Computed values

* MgCN2 (space group R-3m, No. 166): r2SCAN meta-GGA conventional cell volume (hexagonal axes, 12 atoms) 129.7 Å³
* CeFe2Si2 (space group I4/mmm, No. 139): r2SCAN meta-GGA unit cell volume (10 atoms) 161.3 Å³
* Sr2NiScO6 (space group Fm-3m, No. 225): r²SCAN+U conventional cell volume (40 atoms) 476.0 Å³
* MgNbRhIr (space group F-43m, No. 216): r2SCAN meta-GGA cell volume V 246.9 Å³, number of atoms in the cell 16
* zinc-blende CdTe (space group F-43m): DFT (PBE) volume of the conventional unit cell (Z = 4) 290.3 Å³, volume per atom 36.29 Å³
* Pt3AuAl8 (space group Pm-3m, No. 221): DFT-LDA volume of the conventional unit cell (Z = 1) 204.6 Å³
* ZrAu4 (space group I4/m, No. 87): PET-OMAD-S (machine-learned potential) unit cell volume (Z = 2) 174.8 Å³
* IrCo3Al4 (space group P4/mmm): PET-OMat-S (machine-learned potential) cell volume V 97.36 Å³, number of formula units Z 1
* CaMg4Ga2 (space group P42/mnm): r2SCAN meta-GGA unit cell volume (14 atoms) 315.0 Å³
* Hf5Zr2N7 (space group C2/m, No. 12): vdW-DF-cx unit cell volume 326.2 Å³, number of formula units Z 2
* SrPd2Al2 (space group I4/mmm): r2SCAN meta-GGA conventional cell volume (10 atoms) 201.7 Å³
* LuYTi2O6 (space group P4/mmm, No. 123): MACE-MPA-0 (machine-learned potential) unit cell volume (10 atoms) 116.6 Å³
* SrNd2B15H2 (space group I4/mmm, No. 139): r2SCAN meta-GGA unit-cell volume 821.6 Å³, number of formula units Z 4, volume per atom 10.27 Å³
* SrPbTi2O6 (space group Imm2): r2SCAN meta-GGA volume of the unit cell 245.0 Å³, number of atoms in the cell 20
* MgLa2TiO6 (space group R-3, No. 148): B3LYP unit-cell volume (hexagonal axes) 372.7 Å³, number of atoms in the cell 30
* Pd3Tl2S2 (space group R-3m, No. 166): r2SCAN meta-GGA unit-cell volume (hexagonal axes) 424.4 Å³, number of atoms in the cell 21